{"formula": "TcOsB4", "sg": "P-6m2", "xc": "r2SCAN meta-GGA", "unit cell volume (Z = 1) [Å³]": 53.76}
{"formula": "Ag-Zn-Sn compound Ag6ZnSn", "sg": "Pmm2", "xc": "r2SCAN meta-GGA", "unit cell volume [Å³]": 141.2, "number of atoms in the cell": 8}
{"formula": "Pt-Cu compound Pt4Cu", "sg": "I4/m", "xc": "MACE-MPA-0 (machine-learned potential)", "unit cell volume (10 atoms) [Å³]": 149.5}
{"formula": "calcium magnesium oxide (Ca3MgO4)", "sg": "P4/mmm", "xc": "SevenNet-l3i5 (machine-learned potential)", "unit cell volume (8 atoms) [Å³]": 105.3}
{"formula": "SrY2H8", "sg": "P4/mmm", "xc": "HSE06 hybrid DFT", "unit cell volume (Z = 1) [Å³]": 162.6}
{"formula": "RbO2I", "sg": "Cmcm", "xc": "HSE06 hybrid DFT", "unit cell volume (Z = 4) [Å³]": 357.3}
{"formula": "Al4PAsSb2", "sg": "P-4m2", "xc": "DFT (PBEsol)", "unit cell volume [Å³]": 201.4, "number of atoms in the cell": 8, "volume per atom [Å³]": 25.17}
{"formula": "MgScAlHfO6", "sg": "R3", "xc": "r2SCAN meta-GGA", "unit cell volume (hexagonal axes) [Å³]": 321.4, "number of formula units Z": 3, "volume per atom [Å³]": 10.71}
{"formula": "copper cadmium zinc oxide (CuCd2Zn5O8)", "sg": "P3m1", "xc": "SevenNet-0 (machine-learned potential)", "unit cell volume (Z = 1) [Å³]": 213.9}
{"formula": "Ca-Y-Pd-Al compound CaYPd2Al4", "sg": "Amm2", "xc": "r2SCAN meta-GGA", "unit cell volume [Å³]": 310.6, "number of formula units Z": 2}
{"formula": "Co-Rh-Pt compound CoRh2Pt3", "sg": "P21/m", "xc": "r2SCAN meta-GGA", "unit cell volume (12 atoms) [Å³]": 171.2}
{"formula": "thallium niobium selenide (TlNbSe2)", "sg": "P-6m2", "xc": "r2SCAN meta-GGA", "unit cell volume (4 atoms) [Å³]": 92.40}